crystal & symmetry & theory & result \\
\hline
ScIr₃ & No. 139 & r2SCAN & Sc–Ir nearest-neighbor distance 2.72 Å; smallest iridium–iridium separation d_min 2.75 Å \\
Ca3Zr3WN8 & R-3m & r2SCAN & W–N nearest-neighbor distance 2.06 Å; Zr–N nearest-neighbor distance 2.22 Å; Ca–N nearest-neighbor distance 2.46 Å \\
W2Rh5Pt5 & C2/m & r2SCAN & W–Rh nearest-neighbor distance 2.63 Å; Rh–Pt nearest-neighbor distance 2.65 Å; smallest platinum–platinum separation d_min 2.70 Å \\
HfTi2Nb3 & P-1 & r2SCAN & smallest niobium–niobium separation d_min 2.70 Å; Ti–Nb nearest-neighbor distance 2.75 Å; Hf–Nb nearest-neighbor distance 2.90 Å \\
Ce₂ZrGeN₅ & No. 36 & r2SCAN & Ge–N nearest-neighbor distance 1.87 Å; Zr–N nearest-neighbor distance 2.11 Å; Ce–N nearest-neighbor distance 2.37 Å \\
ScAu₈ & No. 139 & r2SCAN & smallest gold–gold separation d_min 2.87 Å; Sc–Au nearest-neighbor distance 2.89 Å \\
ZrRhPtZn & I-4m2 & r2SCAN & Rh–Zn nearest-neighbor distance 2.77 Å; Zr–Pt nearest-neighbor distance 2.77 Å; Zr–Rh nearest-neighbor distance 2.77 Å \\
C₁₁H₁₆O₅ & No. 2 & r²SCAN+rVV10 & C–H nearest-neighbor distance 1.09 Å; C–O nearest-neighbor distance 1.21 Å \\